Calculated properties

compound; symmetry; functional; unit-cell volume (8 atoms) [Å³]; volume per atom [Å³]
Ba2SbAs; Cm; PET-OMat-S (machine-learned potential); 302.5; 37.81